DFT results

Compound & Space group & Functional & Bulk modulus B_0 [GPa] \\
\hline
orthorhombic Cs2GeTe4 & Pnma & r2SCAN+rVV10 & 17 \\
rhombohedral GaGeSe & R-3m & r2SCAN+rVV10 & 39 \\
monoclinic KH2PO2 & C2/c & DFT-r2SCAN & 18 \\
hexagonal ZnMg2 & P-62m & DFT-r2SCAN & 51 \\
LiMgPO4 & Pnma & DFT-r2SCAN & 97 \\
rhombohedral Co15La2Li2 & R-3m & DFT-r2SCAN & 124 \\
Lu2ZrIn & P4/mmm & HISS & 69 \\
tetragonal Ni4HoAs2 & P42/mnm & DFT-r2SCAN & 163 \\
orthorhombic Sr4N2F5 & Immm & DFT-r2SCAN & 63 \\
tetragonal HgAg2O4 & I41/a & MACE-MPA-0 (machine-learned potential) & 80 \\
tetragonal Ni2Pt3Fe2 & I4mm & PET-OMat-S (machine-learned potential) & 98 \\
Mn3Pt12Ga & P4/mmm & DFT-r2SCAN & 230 \\
La3CuAu2 & Cmmm & DFT-r2SCAN & 65 \\
monoclinic Mg3Ag2F8 & C2/m & DFT-r2SCAN & 64 \\
ScZrPt2Sn2 & R3m & DFT-r2SCAN & 131 \\
hexagonal CoZr6Ge2 & P-62m & DFT-r2SCAN & 123 \\